First-principles data

Q: What does r²SCAN+U give for Cr8Hf7WF48 (I4/mmm)?
A: The volume of the unit cell is 2207 Å³ and the number of formula units Z is 2.

Q: What does MACE-MPA-0 (machine-learned potential) give for InAs (Pa-3, no. 205)?
A: The volume of the unit cell (16 atoms) is 435.2 Å³ and the volume per atom is 27.20 Å³.